DFT results

| Crystal | Symmetry | Theory | Electron band mass [m_0] |
|---|---|---|---|
| KPuS2 | #166 | r²SCAN+rVV10 | 11.00 |